We ran r²SCAN on tetragonal CFTS (Cu₂FeSnS₄) (P-42m, No. 111) and found that its partial DOS of Cu 3d states at E_F per eV and Cu atom is 0.004, its partial DOS of Fe 3d states at E_F per eV and Fe atom is 0.063, its partial DOS of Sn 5s states at E_F per eV and Sn atom is 0.006, its partial DOS of Sn 5p states at E_F per eV and Sn atom is 0.003 and its partial DOS of S 3p states at E_F per eV and S atom is 0.004.

When rhombohedral ZnCuAuBa (R3m, No. 160) is calculated with GGA-PBEsol, the formation energy is -0.3 eV per atom.

We ran r²SCAN on Li2TeS3 (P21/c) and found that its ⟨q_Bader⟩(Li) is 0.91 e, its ⟨q_Bader⟩(Te) is 1.24 e and its ⟨q_Bader⟩(S) is -1.02 e.

When hexagonal SnCuLa₃Se₇ (P6₃, No. 173) is calculated with r²SCAN, the hole Fröhlich coupling constant is 1.7 and the Fröhlich coupling constant α_e is 1.4.

When tetragonal Pt₆MnCr (P4/mmm, No. 123) is calculated with LDA (VWN), the net spin moment is 0.8 μ_B/atom.

When tetragonal Pd₂LaMgSi (I-4m2, No. 119) is calculated with HSE, the softest optical mode frequency at q = 0 (negative if unstable) is 63.18 cm-1.

We ran r²SCAN on tetragonal Ag₄LiF₅ (I4, No. 79) and found that its rigidity modulus is 16 GPa and its elastic modulus is 43 GPa.

When K2SO4 (Pnma) is calculated with r²SCAN, the largest phonon frequency in the Brillouin zone is 1190 cm-1, the highest Γ-point LO phonon wavenumber is 1190 cm-1, the average phonon frequency ⟨ω⟩ is 406 cm-1, the Debye temperature from the mean lattice vibrational frequency is 779 K, the maximum phonon gap is 355 cm-1 and the vibrational energy at 0 K is 75.5 meV atom⁻¹.